Calculated properties

Task: estimate the PBEsol result for cubic BaTiO3 (Pm-3m).
Answer: highest Γ-point phonon frequency of the simulation cell 748.9 1/cm

Task: estimate the PET-OMat-S (machine-learned potential) result for CoNiGa2Ge2 (#115).
Answer: highest Γ-point phonon frequency of the simulation cell 262.8 1/cm and alloy formation enthalpy from the P4/nmm parent compounds CoGaGe and NiGaGe 12.93 meV/atom

Task: estimate the PET-MAD-S 1.6 (machine-learned potential) result for ordered Mg0.5Cd0.5Pt2Ga (#65).
Answer: highest Γ-point phonon frequency of the simulation cell 299.9 1/cm

Q: What does r2SCAN give for RbScZnBrCl5 (#1)?
A: The highest Γ-point phonon frequency of the simulation cell is 318.0 1/cm and the alloy formation enthalpy from the P312 parent compounds RbScZnBr6 and RbScZnCl6 is -0.672 meV/atom.

Task: estimate the PBEsol result for ilmenite-type MgSnO3 (R-3).
Answer: highest Γ-point phonon frequency of the simulation cell 615.2 1/cm

Task: estimate the PET-OMat-S (machine-learned potential) result for ordered KNa1.5Li0.5NiO2 (#21).
Answer: highest Γ-point phonon frequency of the simulation cell 659.2 1/cm and alloy formation enthalpy from the I4/mmm parent compounds KNa2NiO2 and KLi2NiO2 12.68 meV/atom

Q: What does PBEsol give for HfSnO4 (#141)?
A: The highest Γ-point phonon frequency of the simulation cell is 835.4 1/cm.

Task: estimate the HSE06 result for Sr2TaNbO7 (#8).
Answer: highest Γ-point phonon frequency of the simulation cell 891.5 1/cm and alloy formation enthalpy from the C2/m parent compounds Sr2Nb2O7 and Sr2Ta2O7 0.263 meV/atom